* NaCl-type hafnium monocarbide, -1% biaxial strain parallel to (001): r2SCAN resistivity ρ at 300 K 12.5 μΩ·cm [observed: unstrained HfC (rock salt, Fm-3m): resistivity 45 μΩ cm]
* HfPtSi (F-43m), +0.75% biaxial strain in the (111) plane: RPBE strain energy 1.841 meV atom⁻¹, average in-plane stress (σ<sub>xx</sub> + σ<sub>yy</sub>)/2 (tensile > 0) 2.046 GPa
* Li<sub>2</sub>YInO<sub>4</sub> (Imm2): r2SCAN net spin moment 0.00 μB per atom
* Mg4CdS5 (C2/m): PBE D<sub>calc</sub> 3.32 g/cm³, energy relative to competing phases 41 meV atom⁻¹, cohesive energy of the solid 3.45 eV atom⁻¹
* CsCuCdI<sub>6</sub> (P2): HSE06 calculated E<sub>gap</sub> 1.77 eV
* KPb2(CO3)2F (P63/mmc), (0001) surface: HSE06, with the vacuum from r2SCAN+rVV10 surface ionisation energy calculated with HSE06 6.25 eV, depth of the HSE06 conduction band edge below the vacuum level at the most stable surface 1.80 eV
* CsCl-type cobalt aluminide, +2% uniaxial deformation along [001], cell otherwise fixed: PBEsol c-axis resistivity–mean free path product 13.99 10⁻¹⁶ Ω m², strain energy 4.333 meV atom⁻¹, σ (uniaxial, tension positive) 5.646 GPa
* Si2H4O(OH)Cl (P1): r2SCAN+rVV10 mean atomic volume 14.1 A^3/atom
* cesium monouranate (Cs<sub>2</sub>UO<sub>4</sub>) (I4/mmm): r2SCAN+rVV10 D<sub>calc</sub> 6.65 g/cm³, energy relative to competing phases -118 meV atom⁻¹, cohesive energy of the solid 5.59 eV atom⁻¹ [observed: density 6.6 g/cm³ (tetragonal, 298 K)]
* Sr<sub>3</sub>LaCo<sub>2</sub>O<sub>8</sub> (Amm2): r2SCAN+U calculated E<sub>gap</sub> 0.79 eV
* SrMg<sub>2</sub>P<sub>2</sub> (I4/mmm): r2SCAN D<sub>calc</sub> 2.90 g/cm³, energy relative to competing phases 143 meV atom⁻¹, cohesive energy of the solid 3.41 eV atom⁻¹
* TiGe2TaO6 (Fm-3m), at 8 GPa: PBE calculated E<sub>gap</sub> 0.00 eV
* natroaphthitalite (KNa<sub>3</sub>(SO<sub>4</sub>)<sub>2</sub>): r2SCAN+rVV10 mean atomic volume 12.7 A^3/atom
* Cs<sub>2</sub>Ga<sub>2</sub>GeAs<sub>4</sub> (C2/c): r2SCAN E<sub>f</sub> -0.48 eV atom⁻¹
* AlB2-type niobium diboride: PET-OMAD-S (machine-learned potential) single-crystal elastic constant C44 219.7 GPa, frequency of the highest optical mode at Γ in the computed cell 763.5 cm-1, VRH Poisson's ratio 0.207, aggregate compressional wave velocity V<sub>P</sub> 8.461 km s⁻¹, polycrystalline transverse sound velocity 5.144 km s⁻¹, θ<sub>D</sub>^el 810.2 K [observed: Debye temperature 720 K (300 K)]
* MoCoB (Pnma): r2SCAN G 195 GPa, E 489 GPa
* wurtzite beryllium telluride (P6<sub>3</sub>mc): GW (G0W0 from PBE) calculated E<sub>gap</sub> 3.07 eV [observed: BeTe (zinc blende, F-43m): band gap 2.8 eV (300 K, indirect, optical reflection)]
* LiEuP (P6<sub>3</sub>/mmc): r2SCAN highest magnetic moment on any atom 6.84 Bohr magnetons, saturation magnetization 1.32 T, absolute spin polarisation at the Fermi level 100 %, ferromagnetic stabilization energy relative to the lowest competing magnetic order 18 meV per magnetic atom
* Pb3SiO5 (P1): r2SCAN+rVV10 E<sub>f</sub> -1.90 eV atom⁻¹
* CsKCo<sub>2</sub>O<sub>4</sub> (P4mm): r2SCAN+U net spin moment 0.00 μB per atom
* BaGaSnH (P3m1): LAK mean atomic volume 25.8 A^3/atom
* Ba4TiSnO8 (Cmmm): HSE06 calculated E<sub>gap</sub> 4.67 eV
* Li<sub>2</sub>NbBiO<sub>6</sub> (R3): HSE06 calculated E<sub>gap</sub> 2.86 eV
* indium(III) antimonide-I: r2SCAN D<sub>calc</sub> 5.58 g/cm³, energy relative to competing phases -232 meV atom⁻¹, N(E<sub>F</sub>) 0.00 per eV per atom [observed: density 5.789 g/cm³ (zinc blende)]